Calculated properties

Crystal & Space group & System & Functional & Remark & Result \\
\hline
tetragonal Ca$_{4}$BiAs$_{2}$ & I$\bar{4}$2d & - & r2SCAN+rVV10 & - & intraband plasma frequency 1.95 eV; square root of the mean-square Fermi velocity 2.31 ×10⁵ m/s; ρλ 34.3 ×10⁻¹⁶ Ω m²; ħω_p,min 1.90 eV; maximum plasma frequency 1.98 eV; resistivity × MFP along the best axis 33.4 ×10⁻¹⁶ Ω m² \\
Ge$_{0.6875}$Si$_{0.3125}$/Ge$_{0.28125}$Si$_{0.71875}$ interface, pseudomorphic on Si$_{0.75}$Ge$_{0.25}$(001) & - & - & HSE06 + SOC & - & band offset CBM(Si$_{0.71875}$Ge$_{0.28125}$) − CBM(Si$_{0.3125}$Ge$_{0.6875}$) -0.175 eV; band offset VBM(Si$_{0.3125}$Ge$_{0.6875}$) − VBM(Si$_{0.71875}$Ge$_{0.28125}$) 0.420 eV; calculated bandgap of Ge0.6875Si0.3125 0.771 eV; calculated bandgap of Ge0.28125Si0.71875 1.02 eV \\
a-Ge-Te-Si (39 at.% Te and 11 at.% Si, balance Ge) & - & - & r2SCAN+rVV10 & a learned potential made the glass; its conductivities tend to be high & Cahill-Pohl minimum thermal conductivity at 300 K 0.38 W m⁻¹ K⁻¹; κ$_{min}$ (Cahill-Pohl, high-T limit) 0.39 W m⁻¹ K⁻¹; longitudinal sound velocity v$_{l}$ 3.08 km/s; S-wave velocity 1.73 km/s \\
orthorhombic BaCaPt$_{2}$Sn$_{4}$ & Amm2 & - & r2SCAN meta-GGA & - & volume 25.5 Å^3/atom \\
tetragonal VIr$_{5}$Al$_{4}$ & P4/mmm & - & r2SCAN meta-GGA & - & single-crystal elastic constant C11 461 GPa; single-crystal elastic constant C12 115 GPa; single-crystal elastic constant C13 187 GPa; single-crystal elastic constant C33 364 GPa; single-crystal elastic constant C44 151 GPa; single-crystal elastic constant C66 138 GPa \\
tetragonal Sr$_{2}$Cu$_{3}$InGe$_{4}$ & P$\bar{4}$m2 & substitutional Ga impurity at the In site (Ga$_{In}$), 1-in-4 replacement & r2SCAN meta-GGA & - & unit-cell edge length a 4.265 Å; lattice constant c 10.73 Å; average distance from the dopant site to its 8 nearest neighbors 2.787 Å; ΔV/V (per-atom volumes) -1.112 % \\
triclinic In$_{3}$AsSb$_{2}$ & P1 & neutral Sb on the In site (Sb$_{In}$) (next to 3 As, 2 In and 1 Sb), cell size N$_{atoms}$ = 36 & HSE06 hybrid DFT & - & D(E) averaged from about 0.4 eV below to about 0.4 eV above E$_{F}$ 0.357 states/eV per atom \\
monoclinic Ba$_{2}$CaSnTe$_{4}$ & P2/m & holes in the valence band & r2SCAN + SOC & - & thermoelectric power (TEP) at 600 K with doping of 1e+18 per cubic centimetre 690 μV/K; thermoelectric power (TEP) at 600 K with doping of 1e+19 per cubic centimetre 492 μV/K; thermoelectric power (TEP) at 600 K with doping of 1e+20 per cubic centimetre 301 μV/K; thermoelectric power (TEP) at 600 K with doping of 1e+21 per cubic centimetre 123 μV/K \\